Simulation summary

Task: estimate the r2SCAN+rVV10 result for HgBe<sub>2</sub>In<sub>2</sub>Cl<sub>6</sub> (P-1).
Answer: exfoliation energy of the unrelaxed monolayer 20.9 meV/Å², bulk interlayer spacing 3.69 Å and min. interlayer contact length 3.41 Å